FeSi-type CoSi / vdW-DF2 / total magnetic moment per formula unit 0.00 μB
zirconium chloride ZrCl3 in C2/m / r2SCAN+rVV10 / net moment per formula unit 0.00 μB
titanium cobalt antimonide Ti10Co3Sb3 in P-62m / GGA-PBE / magnetic moment 0.00 μB/formula unit
intermetallic Fe5Pt4 in I4/mmm / r²SCAN / magnetic moment 17.23 μB per formula unit
Li8Sr3Ca3Si4N12 in P2 / r²SCAN / total magnetic moment per formula unit 0.00 μB
actinium uranium plutonium oxide AcUPu2O8 in Pmmm / r²SCAN / magnetic moment 9.0 μB per formula unit
In2ICl in R-3m / r2SCAN+rVV10 / total magnetic moment per formula unit 0.00 μ_B
hexagonal Gd2O2S / GGA-PBEsol (remark: other calculations of this phase find no net moment) / net moment 14.0 μB/formula unit
Zn3GaAsS3 in Pmm2 / r2SCAN+rVV10 / magnetic moment 0.00 μB per formula unit
Mg2GeS4 in Pnma / r2SCAN+rVV10 / magnetic moment 0.00 μB per formula unit
SnSr16Ge7O32 in P1 / r2SCANh / total spin moment 0.00 μB/formula unit
nickel manganese oxide Ni27MnO28 in C2/m / r2SCANh (remark: the magnetic order is undecided) / magnetic moment 3.00 μB/formula unit
intermetallic GdGa2 in P6/mmm / GGA-PBEsol (remark: other calculations of this phase find no net moment) / total spin moment per formula unit 7.15 μB
lithium iron fluoride LiFeF4 in I4_1md / r2SCAN+rVV10 / total magnetic moment 0.00 μB/formula unit
silver manganese fluoride AgMnF4 in P2_1/c / HSE (remark: the magnetic order is undecided) / net moment per formula unit 4.00 μB
HgNb2Ti4B10O2 in P-6m2 / r²SCAN / net magnetic moment 0.00 μB/formula unit
Nd2Li3Te12Se2 in P-4m2 / vdW-DF3-opt2 (remark: 4f moments left out) / M_tot 0.00 μB per formula unit
Mo2VSe6 in C2/m / HSE (remark: another spin order may be lower) / total spin moment 1.09 μB/formula unit
potassium bismuth copper sulfide KBi2CuS4 in Cm / r2SCAN+rVV10 / net moment per formula unit 0.00 μB
Pd2AgBi in Fm-3m / r²SCAN / net magnetic moment 0.00 μB/formula unit
Zn2SnS4 in I-4 / HSE / total magnetic moment 0.00 μB/formula unit
barium hafnium nitride BaHf4N6 in P2/m / r²SCAN / total magnetic moment per formula unit 0.00 μ_B
lanthanum silicide La4Si3 in I-43d / HSE / total magnetic moment per formula unit 0.00 μB
nickel indium telluride Ni6InTe2 in I4mm / GGA-PBEsol / magnetic moment 0.00 μB/formula unit